With DFT-r2SCAN, we obtain for La2AlSi in Amm2, orthorhombic a shear modulus of 36.8 GPa, a Young's modulus of 90.9 GPa, a Poisson ratio of 0.24, a density of 4.99 g/cm³, a hydrostatic bulk modulus of 57.3 GPa and a universal anisotropy index of 0.47.
With r²SCAN+rVV10, we obtain for a hexagonal YCuO2(11-20)/tetragonal PrOBr(001) stack a work of separation of 0.360 J/m², a shortest distance across of 3.05 Å and an interface dipole of 0.0174 eV.